Simulation summary

MnBO₃ (space group No. 15), 300 K / r²SCAN+U / median phonon MFP for thermal transport 23 nm / median heat-carrier speed 4.0 km/s / median heat-carrier lifetime 5.5 ps
Ba₂YbSbO₆ (space group No. 225), 300 K / r2SCAN / median phonon MFP for thermal transport 16 nm / median heat-carrier speed 2.8 km/s / median heat-carrier lifetime 7.5 ps
InGa2As3 (space group Cc), at 600 K / r²SCAN+rVV10 / median phonon MFP for thermal transport 110 nm / median heat-carrier speed 2.5 km/s / median heat-carrier lifetime 48 ps
Ag2In2TeSe3 (space group C2), at 300 K / r²SCAN+rVV10 / median phonon MFP for thermal transport 7.4 nm / median heat-carrier speed 1.4 km/s / median heat-carrier lifetime 6.0 ps
ScAl2CON (space group R-3m), at 600 K / r2SCAN / median phonon MFP for thermal transport 27 nm / median heat-carrier speed 5.3 km/s / median heat-carrier lifetime 4.7 ps
Zr₂Te (space group No. 62), 600 K / r2SCAN / median phonon MFP for thermal transport 19 nm / median heat-carrier speed 2.4 km/s / median heat-carrier lifetime 7.6 ps
FLiBe (Li₂BeF₄) (space group No. 148), 600 K / r2SCAN / median phonon MFP for thermal transport 11 nm / median heat-carrier speed 2.7 km/s / median heat-carrier lifetime 3.5 ps
W (space group Im-3m), at 300 K / r2SCAN / median phonon MFP for thermal transport 190 nm / median heat-carrier speed 2.3 km/s / median heat-carrier lifetime 58 ps